{"formula": "Gd11Pd4Zn9", "sg": "Cmmm", "xc": "PBE+U", "remark": "another spin order may be lower", "total spin moment per formula unit [μB]": 81.98}
{"formula": "GeMoO4", "sg": "P21", "xc": "r2SCAN", "total spin moment per formula unit [μB]": 0.00}
{"formula": "BaLaFe2O6", "sg": "R32", "xc": "PBEsol", "remark": "another spin order may be lower", "total spin moment per formula unit [μB]": 6.58}
{"formula": "CsPbCl3", "sg": "P4/mbm", "xc": "r2SCAN+rVV10", "total spin moment per formula unit [μB]": 0.00}
{"formula": "Al7Si2P7", "sg": "R3m", "xc": "r2SCAN", "total spin moment per formula unit [μB]": 0.00}
{"formula": "ThSb2", "sg": "P4/nmm", "xc": "r2SCAN+rVV10", "total spin moment per formula unit [μB]": 0.00}
{"formula": "Rb2Rh3Se4", "sg": "Fmmm", "xc": "r2SCAN+rVV10", "total spin moment per formula unit [μB]": 0.00}
{"formula": "SrMo2O2(P2O7)2", "sg": "P21/c", "xc": "r2SCAN", "total spin moment per formula unit [μB]": 0.00}
{"formula": "B2 WMo", "sg": "Pm-3m", "xc": "r2SCAN", "total spin moment per formula unit [μB]": 0.00}
{"formula": "Cu5SeS2", "sg": "Cmc21", "xc": "r2SCAN", "total spin moment per formula unit [μB]": 0.00}
{"formula": "LiLa2O2(PO4)", "sg": "P2/c", "xc": "r2SCAN+rVV10", "total spin moment per formula unit [μB]": 0.00}
{"formula": "BaNiC2", "sg": "I-4m2", "xc": "PBEsol", "total spin moment per formula unit [μB]": 0.00}
{"formula": "CoTaNbSb3", "sg": "I212121", "xc": "r2SCAN", "remark": "another spin order may be lower", "total spin moment per formula unit [μB]": 1.71}
{"formula": "KNb2O4", "sg": "Pmm2", "xc": "r2SCAN", "total spin moment per formula unit [μB]": 0.29}
{"formula": "Ti3VO6", "sg": "R3", "xc": "PBEsol", "total spin moment per formula unit [μB]": 1.01}
{"formula": "Sc2GeTe", "sg": "P-6m2", "xc": "r2SCAN+rVV10", "total spin moment per formula unit [μB]": 0.00}
{"formula": "NaNbS2", "sg": "P63/mmc", "xc": "HSE06", "total spin moment per formula unit [μB]": 0.00}
{"formula": "CaGdSb", "sg": "I4/mmm", "xc": "r2SCAN", "total spin moment per formula unit [μB]": 8.10}
{"formula": "KNbN2", "sg": "Pbca", "xc": "r2SCAN", "total spin moment per formula unit [μB]": 0.00}
{"formula": "CoPd5", "sg": "R32", "xc": "PBEsol+SOC", "total spin moment per formula unit [μB]": 3.78}
{"formula": "Sc4Al2O", "sg": "I4/mmm", "xc": "r2SCAN", "total spin moment per formula unit [μB]": 0.00}
{"formula": "VCr4Al", "sg": "P4/mmm", "xc": "r2SCAN", "total spin moment per formula unit [μB]": 2.75}
{"formula": "matsubaraite (Sr4Ti5Si4O22)", "sg": "C2/m", "xc": "r2SCANh", "total spin moment per formula unit [μB]": 0.00}
{"formula": "Ni3Bi5S2", "sg": "P-3m1", "xc": "r2SCAN", "total spin moment per formula unit [μB]": 0.00}
{"formula": "SrGeN2", "sg": "C2/c", "xc": "r2SCAN", "total spin moment per formula unit [μB]": 0.00}
{"formula": "Mn2FePtNiPd7", "sg": "Cm", "xc": "r2SCAN+rVV10", "remark": "another spin order may be lower", "total spin moment per formula unit [μB]": 14.81}
{"formula": "Li5PuO6", "sg": "C2/m", "xc": "r2SCAN+U", "total spin moment per formula unit [μB]": 0.00}
{"formula": "RuCoPtAl3", "sg": "P4mm", "xc": "r2SCAN", "total spin moment per formula unit [μB]": 0.45}
{"formula": "CaGdO2", "sg": "R-3m", "xc": "BEEF-vdW", "total spin moment per formula unit [μB]": 0.00}
{"formula": "YAgO2", "sg": "R-3m", "xc": "r2SCAN", "total spin moment per formula unit [μB]": 0.00}
{"formula": "BaLa5Ga3", "sg": "P21/c", "xc": "r2SCAN", "total spin moment per formula unit [μB]": 1.99}
{"formula": "BaSi", "sg": "Cmcm", "xc": "r2SCAN", "total spin moment per formula unit [μB]": 0.00}